Computed values

| compound | symmetry | system | theory | remark | result |
|---|---|---|---|---|---|
| Zr3Cu4Si6 | I4/mmm | (101) surface, ending in Si over Zr and, on the other side, ending in Si over Cu and Zr | r2SCAN | - | mean surface energy 2.03 J/m²; mean tensile surface stress averaged over directions 1.3 N/m |
| monoclinic K2Y4Cu4Se9 | C2/m, No. 12 | at 300 K | r2SCAN | - | lattice thermal conductivity (a) 1.1 W/(m K); lattice thermal conductivity (b) 2.0 W/(m K); lattice thermal conductivity (c) 0.99 W/(m K) |
| BaSr3Zn | Pm-3m | - | r2SCAN | - | interband ε2 (0.5 eV) 60; interband ε2 (0.75 eV) 35; interband ε2 (1 eV) 26; interband ε2 (1.25 eV) 16; interband ε2 (1.5 eV) 12; interband ε2 (2 eV) 6.1 |
| monoclinic V2W5Mo5 | C2/m, No. 12 | - | r2SCAN | - | states at the Fermi level per eV per atom of its element (V 3d) 0.56; states at the Fermi level per eV per atom of its element (W 5d) 0.32; states at the Fermi level per eV per atom of its element (Mo 4d) 0.33 |
| Ag2MnP2S6 | C2/c | at 300 K | r2SCAN+rVV10 | - | cubic forces at classical thermal displacements percent of harmonic 17; four phonon percent of heat carrying phonons scattering 29; tunnelling percent of conductivity 14 |
| tetragonal MgBeTe2 | I-42d, No. 122 | electrons as charge carriers | HSE06 + spin-orbit coupling | - | highest power factor over relaxation time (300 K) 6.8 ×10¹⁰ W/(m K² s); highest power factor over relaxation time (600 K) 22 ×10¹⁰ W/(m K² s); highest power factor over relaxation time (900 K) 40 ×10¹⁰ W/(m K² s) |
| tetragonal Sr2Ni4Sb3As | P-4m2, No. 115 | - | r2SCAN | - | volume 19.9 Å³/atom |
| orthorhombic Sr2GeSe2S2 | Ama2, No. 40 | - | r2SCAN and r2SCAN+rVV10 | - | largest Pockels coefficient 3.22 pm/V; largest n3r 37.8 pm/V; largest n3r over the permittivity along the field 3.69 pm/V |
| orthorhombic CsCuGeSe3 | Fddd, No. 70 | - | HSE06 | - | energy of formation -0.64 eV/atom |
| cubic PtBe | Pm-3m, No. 221 | - | r2SCAN | - | nearest neighbours (Pt–Be) 2.45 Å |
| monoclinic Fe3Cr2Si3O12 | Cc, No. 9 | - | HSE06 | - | sizes of the largest moments within atomic spheres (Fe) 3.58 μB; sizes of the largest moments within atomic spheres (Cr) 2.46 μB |
| NiCo2Te6 | P-31m | - | r2SCAN+rVV10 | - | mean Bader charge (Ni) 0.05 e; mean Bader charge (Co) 0.09 e; mean Bader charge (Te) -0.04 e |
| tetragonal Ba4In2Te2Se5 | P4/mbm, No. 127 | Se_Te center, in the growth that favours it most | r2SCAN+rVV10 with HSE06 band edges | further charges may be stable | formation energy with Fermi level in mid gap 0.01 eV |
| Cs2PdH3Cl | Amm2 | - | HSE06 | - | volume 26.4 Å³/atom |
| orthorhombic Mo2RhIr | Pmm2, No. 25 | - | r2SCAN | - | unscreened plasma energy of free electrons 6.82 eV; least unscreened plasma energy over polarisations 6.49 eV; lowest plasmon 11.24 eV; sunlight absorbed by an opaque piece 36 %; daylight through a 10 nm film 11 %; width of hyperbolic range 0.00 eV |
| rhombohedral Ga2B2P3Sb | R3m, No. 160 | - | mTASK | - | calculated smallest direct gap 1.124 eV |
| orthorhombic La2Pd6SbP | Pmmn, No. 59 | - | r2SCAN | - | field gradient Vzz (La) 3.98 ×10²¹ V/m²; field gradient's asymmetry (La) 0.03; quadrupole coupling size (La) 19.8 MHz; highest NQR line (La) 4.25 MHz; field gradient Vzz (Sb) -6.32 ×10²¹ V/m²; field gradient's asymmetry (Sb) 0.98 |
| MgPd2Zn3 | C2/c | - | r2SCAN | - | interband ε2 (0.5 eV) 99; interband ε2 (0.75 eV) 58; interband ε2 (1 eV) 34; interband ε2 (1.25 eV) 26; interband ε2 (1.5 eV) 18; interband ε2 (2 eV) 11 |
| orthorhombic Au2InSn | Pmmn, No. 59 | - | r2SCAN | - | shear modulus 23.0 GPa; Young's modulus 63.6 GPa; Poisson ratio 0.38; density 11.6 g/cm³; hydrostatic bulk modulus 87.3 GPa; universal anisotropy index 2.0 |
| (0001) rhombohedral CdZnS2 surface | R32, No. 155 | - | r2SCAN+rVV10 | - | surface energy 0.35 J/m2 |
| YW2Fe10 | Immm | - | r2SCAN | - | volume 13.7 Å³/atom |
| (110) orthorhombic Al2Te2Se surface | Imm2, No. 44 | Te termination above Al | r2SCAN+rVV10 | - | outer atoms move out from slab middle (Te) 0.16 Å |
| monoclinic Ta2PdTe6 | C2/m, No. 12 | - | r2SCAN+rVV10 | - | volume 27.5 Å³/atom |
| MnRuCu3As | P4/nmm | - | r2SCAN | - | volume 13.0 Å³/atom |